First-principles data

MgPd intermetallic (P4/mmm) | r2SCAN | cell volume (2 atoms): 31.26 Å³
DyCoGa5 intermetallic (P4/mmm) | r2SCAN | cell volume (7 atoms): 117.7 Å³
CdCu2Se4Si (I-42m) | r2SCAN | cell volume: 358.7 Å³ | number of atoms in the cell: 16
B8Li3N8 (C2/m) | r2SCAN+rVV10 | cell volume (38 atoms): 345.4 Å³ | volume per atom: 9.090 Å³
platinum selenide (PtSe2) (R-3m) | r2SCAN+rVV10 | cell volume (hexagonal axes, Z = 3): 203.9 Å³
niobium tungsten sulfide (NbWS4) (P-3m1) | LDA | cell volume: 211.0 Å³ | number of formula units Z: 2 | volume per atom: 17.58 Å³
Cd3MgSe4Te2Zn2 (Cm) | MACE-MPA-0 (machine-learned potential) | cell volume (24 atoms): 709.0 Å³ | volume per atom: 29.54 Å³
ordered Bi2Te2.25S0.75 (Pm) | vdW-DF2 | cell volume: 785.8 Å³ | number of atoms in the cell: 20
Cu3SbSe4 (I-42m) | RPBE | cell volume (Z = 2): 389.1 Å³
CdTiO3 (Pnma) | MACE-MPA-0 (machine-learned potential) | cell volume: 227.1 Å³ | number of formula units Z: 4
tungsten oxide (WO2) (P6_3/mmc) | optB88-vdW | cell volume (Z = 2): 68.74 Å³
Fe2In2Cr7S16 (R3m) | r2SCAN | cell volume (hexagonal axes, 81 atoms): 1558 Å³
KLi3S4Si (P-1) | r2SCAN | cell volume (36 atoms): 746.3 Å³
lithium bismuth copper sulfide (Li4BiCuS4) (P-3m1) | r2SCAN+D4 | cell volume: 350.2 Å³ | number of atoms in the cell: 20
La2Ru2Zn intermetallic (Immm) | PET-OMat-S (machine-learned potential) | cell volume (Z = 2): 217.4 Å³
NiOs3Al4 (Im-3m) | PET-OMAD-S (machine-learned potential) | cell volume: 209.1 Å³ | number of formula units Z: 2